DFT results

Calculations on Sr2NiAuN (P4/mmm) with r2SCAN yield a bandwidth of hyperbolic dispersion of 0.00 eV and a mean imaginary dielectric constant ε₂ due to interband transitions at wavelengths of 800 to 2500 nm of 15.

With r2SCAN, we obtain for Ti₄Mo₃Zn (Pmmm) a bandwidth of hyperbolic dispersion of 0.00 eV and a mean imaginary dielectric constant ε₂ due to interband transitions at wavelengths of 800 to 2500 nm of 54.

Calculations on Y2Rh5Zn2Ga (P4/mbm) with r2SCAN yield a bandwidth of hyperbolic dispersion of 0.00 eV and a mean imaginary dielectric constant ε₂ due to interband transitions at wavelengths of 800 to 2500 nm of 32.

Calculations on Ba₂Au₆AlBi (R3̄m) with r2SCAN yield a bandwidth of hyperbolic dispersion of 0.00 eV and a mean imaginary dielectric constant ε₂ due to interband transitions at wavelengths of 800 to 2500 nm of 35.

Calculations on La₃Ir₂Al₄ (C2/m) with r2SCAN yield a bandwidth of hyperbolic dispersion of 0.00 eV and a mean imaginary dielectric constant ε₂ due to interband transitions at wavelengths of 800 to 2500 nm of 37.

With r2SCAN, we obtain for Fe5Co2 (R-3m) a bandwidth of hyperbolic dispersion of 0.00 eV and a mean imaginary dielectric constant ε₂ due to interband transitions at wavelengths of 800 to 2500 nm of 26.

With r2SCAN, we obtain for LaPd₂In₃ (P6/mmm) a bandwidth of hyperbolic dispersion of 0.00 eV and a mean imaginary dielectric constant ε₂ due to interband transitions at wavelengths of 800 to 2500 nm of 14.

With r2SCAN, we obtain for Pt₂AuZn₆ (Immm) a bandwidth of hyperbolic dispersion of 0.00 eV and a mean imaginary dielectric constant ε₂ due to interband transitions at wavelengths of 800 to 2500 nm of 28.